{"compound": "InB3N4", "space_group": "P-43m", "system": "-0.75% (001) biaxial strain", "method": "DFT (r2SCAN)", "total energy per atom referenced to zero strain [meV atom⁻¹]": 1.602, "⟨σ∥⟩ (tension positive) [GPa]": -3.878}